First-principles data

In4Se3S in P63mc; AMSET without the carriers' screening of phonons (r2SCAN's bands fitted to HSE06's, with spin-orbit coupling); POP share of the total electron scattering rate at room temperature (pure crystal) 97 %; n-type power factor anisotropy at room temperature (AMSET, best-axis peak over worst-axis value at the same doping) 1.2; peak n-type thermoelectric power factor S²σ at room temperature along the most favorable axis, from AMSET 4.2 μW/(cm K²); electrical conductivity at an electron concentration of 10¹⁹ cm⁻³ and 300 K (AMSET) 345 S/cm; electron drift mobility μ computed using AMSET at a carrier density of 10¹⁹ cm⁻³ and 300 K 215 cm2/V·s